DFT results

| formula | space group | case | method | remark | result |
|---|---|---|---|---|---|
| scheelite-type CaZnF4 (001) grown on rhombohedral Sb2Te3 (0001) | - | - | r²SCAN+rVV10 | - | work of separation 0.25 J/m²; shortest distance across 3.22 Å; interface dipole 0.25 eV |
| orthorhombic SnLa3Sb2 | Immm | - | r²SCAN+rVV10 | - | interband ε2 (0.5 eV) 15; interband ε2 (0.75 eV) 15; interband ε2 (1 eV) 14; interband ε2 (1.25 eV) 10; interband ε2 (1.5 eV) 9.6; interband ε2 (2 eV) 8.7 |
| hexagonal Ir3Re | P6_3/mmc | - | DFT-PBEsol | doubtful | density of states within about 0.2 eV of the Fermi level 0.773 states/eV per atom |
| monoclinic ordered PtTe1.5S0.5 | C2/m | - | r²SCAN+rVV10 | - | elastic constant (C44) 29.3 GPa; elastic constant (C55) 27.7 GPa; elastic constant (C66) 19.7 GPa; elastic constant (C15) -23.3 GPa; elastic constant (C25) -15.8 GPa; elastic constant (C35) -28.1 GPa |
| tetragonal AlCu2BiS4 | I-42m | - | r²SCAN shifted to the HSE06 gap | - | refractive index at 589 nm (across c) 3.30; refractive index at 589 nm (along c) 2.98 |
| triclinic KCsGeTe3 | P-1 | - | r²SCAN+rVV10 | - | energy above hull 32 meV/atom; cohesive energy 2.97 eV/atom; density 4.23 g/cm³; formation energy with spin-orbit coupling -0.761 eV/atom |
| TlHg2AlBr4 | P1 | - | r²SCAN+rVV10 | - | energy above hull 73 meV/atom; cohesive energy 2.52 eV/atom; density 6.16 g/cm³; formation energy with spin-orbit coupling -0.792 eV/atom |
| MgRhAl4 | Pmma | spin-orbit: if heavy | phonons alone in r²SCAN, at 300 K | - | phonon-limited resistivity at 300 K in r2SCAN, with any correction for spin-orbit coupling 16.79 μΩ cm; mean free path of electrons at 300 K in r2SCAN, with any correction for spin-orbit coupling 13.1 nm |
| Hf2Mn5B4 | Fmmm | - | DFT-r2SCAN | - | energy of formation -0.36 eV/atom |
| monoclinic NiTaCsS3 | P2_1/m | - | DFT-r2SCAN | - | states at the Fermi level 0.081 per eV per atom |
| orthorhombic Pt2Ta | Cmcm | +3% shear, axes [001] and [100] | DFT-HSE06 | - | density of states within about 0.2 eV of the Fermi level 0.279 states/eV per atom; energy relative to the unstrained cell 5.108 meV/atom; shear stress 3.324 GPa |
| tetragonal Pt4Rh4Nb | I4/mmm | - | DFT-r2SCAN | metallic, and in good metals electrons carry most of the heat | bulk over shear modulus 2.06; longitudinal sound speed 5.30 km/s; transverse sound speed 2.88 km/s; mean sound speed 3.21 km/s; Debye temperature 390 K; minimum lattice thermal conductivity 1.0 W/(m K) |